Calculated properties

Calculations on rhabdophane-type YPO$_{4}$ (calculated at 600 K) with r2SCAN yield a cubic forces at classical thermal displacements percent of harmonic of 18, a four phonon percent of heat carrying phonons scattering of 16 and a tunnelling percent of conductivity of 26.
Calculations on UPb$_{3}$O$_{6}$ in #62 with r2SCAN yield a formation energy of -2.12 eV per atom.
Calculations on antifluorite Na2Se in Fm-3m with PET-OMAD-S (machine-learned potential) yield a Poisson's ratio (Hill average) of 0.252, a longitudinal speed of sound in a polycrystal of 3.963 km/s, a transverse speed of sound in a polycrystal of 2.282 km/s and an elastic Debye temperature of 254.7 K.
With r2SCAN, we obtain for Ba4BiScTi4O15 in Cmmm an electrons per atom (filled shells, Ba 5p) of 5.9, a band centre from the valence band top (filled shells, Ba 5p) of -10.12 eV, an electrons per atom (filled shells, Bi 6s) of 1.9, a band centre from the valence band top (filled shells, Bi 6s) of -9.53 eV, an electrons per atom (filled shells, Bi 6p) of 1.3 and a band centre from the valence band top (filled shells, Bi 6p) of -3.45 eV.
With HISS, we obtain for a (110)-oriented Mo$_{2}$W$_{3}$Nb surface in #74 (4.0-Å-thick slab) (remark: doubtful: it includes the strain energy of another functional's geometry) a surface energy of 3.68 J/m².
Calculations on C$_{24}$H$_{32}$CuN$_{8}$O$_{4}$S$_{2}$ in #2 with r²SCAN+rVV10 yield an electrons per atom (filled shells, C 2p) of 2.7, a band centre from the valence band top (filled shells, C 2p) of -5.19 eV, an electrons per atom (filled shells, O 2p) of 4.7, a band centre from the valence band top (filled shells, O 2p) of -3.22 eV, an electrons per atom (filled shells, S 3p) of 4.3 and a band centre from the valence band top (filled shells, S 3p) of -1.71 eV.
With HSE06, we obtain for La$_{4}$SbS$_{7}$ in #115 a formation energy of -1.89 eV per atom.
Calculations on Cd$_{2}$PbRb$_{2}$Te$_{4}$ in #12 with PBEsol yield a mean electron effective mass of 0.27 electron masses.